## Ba$_3$Si$_6$O$_9$N$_4$ in P3, #143
r²SCAN results
volume of the conventional unit cell (22 atoms): 309.8 Å³

## Cu$_3$Bi$_6$S$_{10}$I in Pnma, #62
HSE06+D3 results
volume of the conventional unit cell (Z = 4): 1808 Å³

## TaMoRuRh$_5$ intermetallic in Pmm2, #25
SevenNet-0 (machine-learned potential) results
cell volume (8 atoms): 118.1 Å³

## In$_4$PAsSb$_2$ in Pmm2, #25
PBEsol results
unit-cell volume (8 atoms): 244.3 Å³
volume per atom: 30.53 Å³

## Pb$_2$Cu$_7$As$_6$O$_{24}$ in P-1, #2
r2SCAN+U results
volume of the conventional unit cell (Z = 1): 487.1 Å³

## tetragonal Fe9NdSi4 in I4/mcm
PBE results
unit cell volume (Z = 4): 703.9 Å³

## stannite ZnCu$_2$GeTe$_4$
PBEsol results
conventional cell volume: 425.4 Å³
number of formula units Z: 2

## Sn$_3$Pb$_3$Si$_2$ (tin lead silicide) in Pmm2, #25
PET-OMat-S (machine-learned potential) results
cell volume V (8 atoms): 275.3 Å³